Simulation summary

DFT-r2SCAN run on Co2Ir2Ru in P-3m1, No. 164 finished: electric field gradient (EFG) Vzz at cobalt nuclei = -2.00 ×10²¹ V/m², EFG asymmetry parameter η at the Co site = 0.00, magnitude of e²qQ/h at the Co site = 20.3 MHz, highest zero-field quadrupole resonance frequency of the Co nuclei = 4.36 MHz, EFG asymmetry parameter η at the Ru site = 0.00
DFT-r2SCAN run on Au2PdSr5 in I4/mcm, No. 140 finished: electric field gradient (EFG) Vzz at palladium nuclei = -4.26 ×10²¹ V/m², EFG asymmetry parameter η at the Pd site = 0.00, magnitude of e²qQ/h at the Pd site = 67.9 MHz, highest zero-field quadrupole resonance frequency of the Pd nuclei = 20.4 MHz